Computed values

Bi2NY4 (I4/mmm); r2SCAN+rVV10; net spin moment (with spin-orbit coupling) 1.54 μB per formula unit
MoO12Rb2Ta3 (R-3m); r2SCAN; net spin moment (with spin-orbit coupling) 1.00 μB per formula unit
CdCr2PaO8 (I-4m2); r2SCAN+U; net spin moment (with spin-orbit coupling) 2.99 μB per formula unit
Au2Ba8O (C2/m); r2SCAN+rVV10; net spin moment (with spin-orbit coupling) 1.49 μB per formula unit
Sc6MgHf (P4/mmm); r2SCAN; net spin moment (with spin-orbit coupling) 1.38 μB per formula unit
Ir4LaSr (F-43m); r2SCAN; net spin moment (with spin-orbit coupling) 0.00 μB per formula unit
AuBiC2Y4 (P-6m2); r2SCAN; net spin moment (with spin-orbit coupling) 0.74 μB per formula unit
Ga2HfNi9 (P4/mmm); r2SCAN; net spin moment (with spin-orbit coupling) 1.41 μB per formula unit
Ba6AuP (P-31c); r2SCAN; net spin moment (with spin-orbit coupling) 0.20 μB per formula unit
Ga6Hf5Zr5 (Amm2); r2SCAN; net spin moment (with spin-orbit coupling) 1.72 μB per formula unit
GaSbV6 (Amm2); r2SCAN; net spin moment (with spin-orbit coupling) 0.88 μB per formula unit
Ba4IrSr (C2/c); r2SCAN; net spin moment (with spin-orbit coupling) 0.56 μB per formula unit
ScTi2Ir2 (Cmcm); r2SCAN; net spin moment (with spin-orbit coupling) 0.40 μB per formula unit
GaLa8Sn2 (C2/m); r2SCAN; net spin moment (with spin-orbit coupling) 0.77 μB per formula unit